Simulation summary

Within HSE06, as a correction to r²SCAN+rVV10, the (001) face of FeNbO4 (C2/m, No. 12) is found to have a surface ionisation energy by HSE06 of 7.67 eV and a surface electron affinity by HSE06 at the most stable face of 4.01 eV.